formula  symmetry  method  result
K2NiPd2O6  C2/m  r2SCAN+U  elastic stiffness constant C11 217 GPa; elastic stiffness constant C12 72.9 GPa; elastic stiffness constant C13 48.8 GPa; elastic stiffness constant C22 209 GPa; elastic stiffness constant C23 43.7 GPa; elastic stiffness constant C33 134 GPa
Zr2PdAu3Al2  P3m1  DFT-r2SCAN  optical absorption per unit volume of a small spherical particle in water between 400 and 700 nm 11 μm²/μm³; optical absorption per unit volume of a small spherical particle in water between 700 and 1350 nm 5.9 μm²/μm³